DFT results

magnesium orthogermanate in #227 | r2SCAN+rVV10 | Fröhlich coupling constant for electrons 1.41 | large electron polaron binding energy 125.4 meV | phonon-renormalised electron mass (Fröhlich polaron) 0.457 m_0 | Fröhlich polaron coupling constant αh of valence-band holes 3.71 | large hole polaron binding energy 342.1 meV | Fröhlich polaron mass for holes 6.908 m_0